Calculated properties

- monoclinic SnAs₂S (space group P2₁/m, No. 11): r2SCAN+rVV10 density 5.20 g/cm³, energy above competing phases 8 meV/atom, cohesive energy 3.42 eV/atom
- monoclinic Sr₃Pd₅Zn₄ (space group C2/m, No. 12): DFT-r2SCAN density 7.61 g/cm³, cohesive energy 3.24 eV/atom, states at Fermi level 0.41 per eV per atom
- rhombohedral Pb₃MgZnTe₅ (space group R3m, No. 160): DFT-r2SCAN density 6.55 g/cm³, energy above competing phases 35 meV/atom, cohesive energy 2.89 eV/atom
- hexagonal TmPt₂Al (space group P6₃/mmc, No. 194): DFT-r2SCAN density 13.47 g/cm³, energy above competing phases 18 meV/atom, states at Fermi level 0.50 per eV per atom
- monoclinic Ba₂Cr₅O₁₀ (space group C2/m, No. 12): DFT-r2SCAN density 4.99 g/cm³, cohesive energy 5.51 eV/atom, states at Fermi level 0.21 per eV per atom
- monoclinic La₂LuAlO₆ (space group P2₁/c, No. 14), no spin: DFT-r2SCAN density 7.49 g/cm³, cohesive energy 6.93 eV/atom
- monoclinic Hg₂SbF₇ (space group C2/m, No. 12): r2SCAN+D4 density 6.19 g/cm³, energy above competing phases 32 meV/atom
- AcSbTe (space group Cmce): rev-vdW-DF2 density 7.82 g/cm³, energy above competing phases -101 meV/atom, states at Fermi level 0.12 per eV per atom
- orthorhombic TaMoTe₄ (space group Pmn2₁, No. 31): r2SCAN+rVV10 density 8.37 g/cm³, energy above competing phases 6 meV/atom, cohesive energy 4.42 eV/atom, states at Fermi level 0.38 per eV per atom
- monoclinic Li₈Sb₂O₇ (space group Cm, No. 8): DFT-r2SCAN density 3.45 g/cm³, energy above competing phases 71 meV/atom, cohesive energy 4.07 eV/atom
- triclinic Tc₂As₃ (space group P-1, No. 2): DFT-r2SCAN density 8.44 g/cm³, cohesive energy 4.55 eV/atom, states at Fermi level 0.31 per eV per atom
- triclinic NaLi₃SiO₄ (space group P1, No. 1): DFT-r2SCAN density 2.49 g/cm³, energy above competing phases 38 meV/atom, cohesive energy 4.90 eV/atom
- tetragonal Ta₄FeGe (space group P4/mcc, No. 124): DFT-r2SCAN density 14.45 g/cm³, energy above competing phases 44 meV/atom, cohesive energy 6.93 eV/atom, states at Fermi level 0.57 per eV per atom
- monoclinic CaMnTc₂O₆ (space group P2₁/m, No. 11): r2SCAN+U density 5.74 g/cm³, energy above competing phases 11 meV/atom
- Th3ON3Br (space group Cmcm): r2SCAN+rVV10 density 8.56 g/cm³, energy above competing phases 21 meV/atom, cohesive energy 7.18 eV/atom
- cubic Ti₆RhSb (space group Pm-3, No. 200): DFT-PBE density 6.34 g/cm³, energy above competing phases 27 meV/atom, cohesive energy 5.41 eV/atom, states at Fermi level 1.26 per eV per atom